Simulation summary

Formula; Symmetry; Theory; Result
LiCaAs; Pnma; HSE06; cell volume V (Z = 4) 246.1 Å³
trigonal Mo₂SSe₂Te; P3m1, trigonal; rVV10; "cell volume V 129.1 Å³; number of formula units Z 1"